Simulation summary

Within GGA-PBEsol, Sr3Ag2Cu2P4 (space group P-3m1) is found to have a lowest optical phonon at the zone centre (negative if imaginary) of 31.02 cm⁻¹.
Within TM, Ca3Au2AgTl3 (space group P-62m) (+3% biaxial strain in the (0001) plane) is found to have a calculated band gap of 0.00 eV.
Within r²SCAN+rVV10, C12H16FeN2O8 (space group C2/m) is found to have a gap slope with pressure of -64.3 meV/GPa, a calculated gap slope with log volume of 1.13 eV, a calculated least direct gap slope with log volume of 1.13 eV, a log moment slope with log volume of -0.14 and a hydrostatic bulk modulus of 17.6 GPa.
Within r²SCAN, half-Heusler NbCoGe is found to have an electronic permittivity of 20.5, an ionic permittivity of 11.4, a refractive index of 4.52, a birefringence of 0.000, a reflectance below the gap of 0.407 and an electronic polarisability of 9.43 Å³ per formula unit.
Within r²SCAN+rVV10, C17H13IN2O2Pd (space group P-1) is found to have a calculated least direct gap with spin-orbit coupling of 2.13 eV.
Within r²SCAN+rVV10, the (001) surface of Ag2CdSiTe4 (space group I-42m) (remark: may be polar) is found to have a surface energy of 0.85 J/m².
Within HSE06, Cu2MnSbS4 (space group Fmm2) (spins 120° spiral) is found to have a magnetic moment of 0.00 μB per atom.
KNaOsCl6 (space group P312) was studied in r²SCAN+rVV10, where its energy above hull equals 59 meV/atom, its cohesive energy equals 3.41 eV/atom, its density equals 3.09 g/cm³ and its formation energy with spin-orbit coupling equals -1.364 eV/atom.
WMoB2 (space group I-4m2) was studied in r²SCAN, where its states at the Fermi level equals 0.31 per eV per atom.
Rb2SiAs2 (space group Ibam) (at 600 K) was studied in r²SCAN+rVV10, where its frequency below which heat is carried (50%) equals 33 cm-1 and its frequency below which heat is carried (90%) equals 175 cm-1.
Within DD-RSH-CAM, interstitial Ba in cubic BaF2 (space group Fm-3m) (remark: further charges may be stable) is found to have a transition level above valence band (+2/+1) of 10.08 eV, a transition level below conduction band (+2/+1) of 2.38 eV, a transition level above valence band (+1/0) of 10.49 eV and a transition level below conduction band (+1/0) of 1.97 eV.
Tl2AgAlCl6 (space group P-3m1) was studied in r²SCAN+rVV10, where its mean Bader charge (Tl) equals 0.79 e, its mean Bader charge (Ag) equals 0.61 e, its mean Bader charge (Al) equals 2.47 e and its mean Bader charge (Cl) equals -0.78 e.
Within BLYP, a (001)-oriented TaTi2O6 surface (space group P42/mnm) (4.5 Å film) is found to have a surface ionization energy of 3.65 eV.
Within PET-OMAD-S (machine-learned potential), Al7N3P3As (space group Imm2) (remark: without LO-TO splitting) is found to have a highest zone-center phonon of 612 cm⁻¹.
Sr2CoRuO6 (space group C2/m) was studied in r²SCAN+U, where its mean phonon frequency (Sr) equals 128 cm-1, its mean phonon frequency (Co) equals 236 cm-1, its mean phonon frequency (Ru) equals 266 cm-1 and its mean phonon frequency (O) equals 393 cm-1.
A native beryllium interstitial (Be_i) in Be2TeSe (space group I-42d) (in the growth that favours it most) was studied in r²SCAN with HSE06 band edges, where its formation energy with Fermi level at valence band top (charge +2) equals 0.41 eV, its formation energy with Fermi level at valence band top (charge +1) equals 2.03 eV, its formation energy with Fermi level at valence band top (charge 0) equals 3.77 eV, its formation energy with Fermi level at valence band top (charge -1) equals 6.67 eV and its formation energy with Fermi level at valence band top (charge -2) equals 10.12 eV.
Within r²SCAN, PtSnTe (space group Pca21) is found to have a field gradient Vzz (Sn) of 19.5 ×10²¹ V/m², a field gradient's asymmetry (Sn) of 0.14, a field gradient Vzz (Te) of -10.9 ×10²¹ V/m² and a field gradient's asymmetry (Te) of 0.11.
Ga2AlNAs2 (space group P3m1) was studied in GGA-PBEsol, where its formation energy equals -0.18 eV per atom.
Cs5TlF6 (space group C2/m) was studied in r²SCAN, where its mean Bader basin volume (Cs) equals 35.4 Å³, its mean Bader basin volume (Tl) equals 31.5 Å³ and its mean Bader basin volume (F) equals 17.5 Å³.
AgAl(SeO4)2 (space group P-3) was studied in r²SCAN shifted to the HSE06 gap, where its onset of direct absorption at 1 per μm equals 5.37 eV, its calculated onset above band gap equals 0.89 eV, its onset of direct absorption at 10 per μm equals 6.27 eV, its direct absorption at 589 nm equals 0.00 per μm and its efficiency of an ideal solar cell 0.5 μm thick by direct absorption equals 0.0 %.
Within r²SCAN, Cd2P6O17 (space group P21/c) is found to have a field gradient Vzz (Cd) of -6.40 ×10²¹ V/m² and a field gradient's asymmetry (Cd) of 0.53.
Within r²SCAN+U+rVV10, TlMnInI4 (space group P21/m) is found to have an electrons per atom (filled shells, Tl 6s) of 2.0, a band centre from the valence band top (filled shells, Tl 6s) of -4.33 eV, an electrons per atom (filled shells, Tl 6p) of 1.0, an electrons per atom (filled shells, Mn 3d) of 5.3, a band centre from the valence band top (filled shells, Mn 3d) of -3.96 eV and an electrons per atom (filled shells, In 5s) of 2.0.
Within r²SCAN, Ba2Ir4GaGe4 (space group Cmcm) is found to have a states at the Fermi level of 0.32 per eV per atom.
AgCuMgGeTe4 (space group I-4) was studied in r²SCAN+rVV10, where its volume equals 29.6 Å³ per atom.